Computed values

Q: What does r²SCAN give for Sc₂MoAl₃ (space group R3̄m)?
A: The R(450 nm) is 53 %, the R(550 nm) is 50 %, the R(633 nm) is 51 % and the R(650 nm) is 51 %.

Q: What does r²SCAN give for Zr₆NiS₂ (space group P6̄2m)?
A: The R(450 nm) is 53 %, the R(550 nm) is 57 %, the R(633 nm) is 58 % and the R(650 nm) is 58 %.

Q: What does r²SCAN give for LaCu₂GaAl (space group P4/nmm)?
A: The R(450 nm) is 52 %, the R(550 nm) is 51 %, the R(633 nm) is 59 % and the R(650 nm) is 60 %.

Q: What does r²SCAN give for Zr₂RhCu (space group P2₁/m)?
A: The R(450 nm) is 47 %, the R(550 nm) is 51 %, the R(633 nm) is 55 % and the R(650 nm) is 56 %.

Task: estimate the r²SCAN result for MgTiPtCu (space group F4̄3m).
Answer: R(450 nm) 35 %, R(550 nm) 58 %, R(633 nm) 55 % and R(650 nm) 56 %

Q: What does r²SCAN give for PaPdCu4 (space group F-43m)?
A: The R(450 nm) is 53 %, the R(550 nm) is 47 %, the R(633 nm) is 47 % and the R(650 nm) is 47 %.

Task: estimate the r²SCAN result for HfTa5W6 (space group Immm).
Answer: R(450 nm) 46 %, R(550 nm) 46 %, R(633 nm) 51 % and R(650 nm) 53 %

Task: estimate the r²SCAN result for La2Cu2Ag (space group Cmmm).
Answer: R(450 nm) 40 %, R(550 nm) 55 %, R(633 nm) 67 % and R(650 nm) 69 %

Q: What does r²SCAN give for ZrNiRhAl (space group F-43m)?
A: The R(450 nm) is 45 %, the R(550 nm) is 40 %, the R(633 nm) is 42 % and the R(650 nm) is 43 %.

Task: estimate the r²SCAN result for Ba₃Ir₂Ga₄ (space group C2/m).
Answer: R(450 nm) 47 %, R(550 nm) 45 %, R(633 nm) 45 % and R(650 nm) 45 %

Q: What does r2SCAN+rVV10 give for RhIrBi₆ (space group P1̄)?
A: The R(450 nm) is 59 %, the R(550 nm) is 61 %, the R(633 nm) is 61 % and the R(650 nm) is 61 %.

Q: What does r²SCAN give for Sr2MgZn3Ga4 (space group P-4m2)?
A: The R(450 nm) is 54 %, the R(550 nm) is 54 %, the R(633 nm) is 53 % and the R(650 nm) is 56 %.

Q: What does r²SCAN give for Sc₄SiS₂ (space group Cmcm)?
A: The R(450 nm) is 41 %, the R(550 nm) is 39 %, the R(633 nm) is 39 % and the R(650 nm) is 39 %.

Q: What does r²SCAN give for V2Ru3Ir3 (space group P-6m2)?
A: The R(450 nm) is 71 %, the R(550 nm) is 66 %, the R(633 nm) is 64 % and the R(650 nm) is 64 %.

Task: estimate the r²SCAN result for LaScAl (space group P4/nmm).
Answer: R(450 nm) 53 %, R(550 nm) 57 %, R(633 nm) 58 % and R(650 nm) 58 %

Task: estimate the r²SCAN result for SrPdCuSb₂ (space group I4̄m2).
Answer: R(450 nm) 51 %, R(550 nm) 44 %, R(633 nm) 45 % and R(650 nm) 45 %

Task: estimate the r²SCAN result for Sc₃Pd₄Al₄ (space group Immm).
Answer: R(450 nm) 50 %, R(550 nm) 59 %, R(633 nm) 63 % and R(650 nm) 62 %

Task: estimate the r²SCAN result for Mn₂CoSi (space group Pmmm).
Answer: R(450 nm) 48 %, R(550 nm) 48 %, R(633 nm) 47 % and R(650 nm) 48 %

Task: estimate the r2SCAN+rVV10 result for Bi3Se2S2 (space group C2/m).
Answer: R(450 nm) 48 %, R(550 nm) 44 %, R(633 nm) 38 % and R(650 nm) 37 %

Task: estimate the r²SCAN result for La₂Ag₄ZnGa₃ (space group P4̄m2).
Answer: R(450 nm) 46 %, R(550 nm) 59 %, R(633 nm) 62 % and R(650 nm) 63 %

Q: What does r²SCAN give for ScNiRhSi₃ (space group I4/mmm)?
A: The R(450 nm) is 46 %, the R(550 nm) is 48 %, the R(633 nm) is 53 % and the R(650 nm) is 54 %.

Task: estimate the r²SCAN result for MoRu (space group Cmmm).
Answer: R(450 nm) 65 %, R(550 nm) 63 %, R(633 nm) 65 % and R(650 nm) 65 %

Task: estimate the r²SCAN result for Ca₈Mg₂Ag (space group C2/m).
Answer: R(450 nm) 56 %, R(550 nm) 68 %, R(633 nm) 74 % and R(650 nm) 74 %

Q: What does r2SCAN+rVV10 give for Rb₃Ag₂CaBr₉ (space group P3̄m1)?
A: The R(450 nm) is 3 %, the R(550 nm) is 13 %, the R(633 nm) is 12 % and the R(650 nm) is 10 %.